When interstitial H in YVO4 (space group I41/amd) (in the growth that favours it most) is calculated with r2SCAN with HSE06 band edges, the formation energy with Fermi level at valence band top (charge +1) is -2.07 eV, the formation energy with Fermi level at valence band top (charge 0) is 1.44 eV and the formation energy with Fermi level at valence band top (charge -1) is 6.45 eV.